First-principles data

| formula | space group | observed | functional | remark | result |
|---|---|---|---|---|---|
| C6H12MnN8O4 | P-1 | - | r²SCAN+rVV10 | - | energy above the ground-state hull 356 meV atom⁻¹; crystal binding energy relative to isolated atoms 4.34 eV per atom; mass density 1.77 g/cm^3 |
| MnHC2O3 | P21/c | - | DFT-r2SCAN | - | energy above the ground-state hull 245 meV atom⁻¹; crystal binding energy relative to isolated atoms 5.25 eV per atom; mass density 2.91 g/cm^3 |
| C10H4N2S6 | No. 2 | - | r²SCAN+rVV10 | - | energy above the ground-state hull 381 meV atom⁻¹; crystal binding energy relative to isolated atoms 4.93 eV per atom; mass density 1.88 g/cm^3 |
| boron diselenide | No. 14 | - | r²SCAN+rVV10 | - | energy above the ground-state hull 0.0 meV atom⁻¹; crystal binding energy relative to isolated atoms 4.07 eV per atom; mass density 3.90 g/cm^3 |
| Li2PmYS4 | No. 10 | - | DFT-r2SCAN | 4f levels left out | energy above the ground-state hull 6 meV atom⁻¹; mass density 3.69 g/cm^3 |
| LaTaN3 | No. 12 | - | DFT-r2SCAN | - | energy above the ground-state hull 81 meV atom⁻¹; crystal binding energy relative to isolated atoms 6.60 eV per atom; mass density 7.56 g/cm^3; formation energy with SOC -1.348 eV per atom |
| CaGeF4 | Amm2 | - | DFT-r2SCAN | - | energy above the ground-state hull 149 meV atom⁻¹; crystal binding energy relative to isolated atoms 4.69 eV per atom; mass density 3.71 g/cm^3 |
| C2H7N3S | No. 14 | - | r²SCAN+rVV10 | - | energy above the ground-state hull 158 meV atom⁻¹; crystal binding energy relative to isolated atoms 3.92 eV per atom; mass density 1.50 g/cm^3 |
| Ca3Al2Si3O12 garnet | - | density = 3.53 g/cm³ (grossularite garnet, specific gravity of mineral) | DFT-r2SCAN | - | energy above the ground-state hull 0.0 meV atom⁻¹; crystal binding energy relative to isolated atoms 6.39 eV per atom; mass density 3.60 g/cm^3 |
| TlBaFe2Br8 | No. 1 | - | r²SCAN+U+rVV10 | - | energy above the ground-state hull 59 meV atom⁻¹; mass density 4.36 g/cm^3; formation energy with SOC -1.162 eV per atom |
| Ru2TiSi | Fm-3m | - | DFT-r2SCAN | - | energy above the ground-state hull 0.0 meV atom⁻¹; crystal binding energy relative to isolated atoms 6.45 eV per atom; mass density 8.72 g/cm^3 |
| niobium pentabromide | No. 2 | NbBr5 (phase not stated): density = 4.36 g/cm³ | r²SCAN+rVV10 | - | energy above the ground-state hull 0.0 meV atom⁻¹; crystal binding energy relative to isolated atoms 3.37 eV per atom; mass density 4.45 g/cm^3 |